{"compound": "Sc2RuIn", "space_group": "P4/mmm", "method": "isotropic Eliashberg theory in r2SCAN", "superconducting transition temperature from isotropic Eliashberg theory [K]": 0.0}
{"compound": "PtRh5La2B4", "space_group": "Pmmm", "system": "spin-orbit: if heavy", "method": "Eliashberg theory (on r2SCAN's linear response, with PBEsol's spin-orbit correction)", "superconducting transition temperature from isotropic Eliashberg theory [K]": 1.6, "anisotropic Eliashberg Tc with the r2SCAN functional (incl. SOC correction, if any) [K]": 2.4, "λ_e-ph": 0.55, "α²F-weighted log-average phonon energy from r2SCAN, including any correction for SOC [meV]": 14.7, "γ (r2SCAN, with SOC correction if any) [mJ/(mol K²)]": 13.30, "r2SCAN London penetration depth λ_L in the clean limit, including any SOC correction [nm]": 52}